CsNa2Pb2Cl7 (space group I4/mmm)
functional: DFT (PBEsol)
cell volume: 1455 Å³
number of formula units Z: 4

L10 NiPt (space group P4/mmm)
functional: r2SCAN meta-GGA
unit cell volume (Z = 1): 26.28 Å³
volume per atom: 13.14 Å³

Pt5AlGe (space group P4/mmm)
functional: PET-OMat-S (machine-learned potential)
cell volume V (Z = 1): 111.7 Å³
volume per atom: 15.95 Å³

BaSnV2O7 (space group Pc)
functional: r²SCAN+rVV10
volume of the unit cell (Z = 4): 687.3 Å³
volume per atom: 15.62 Å³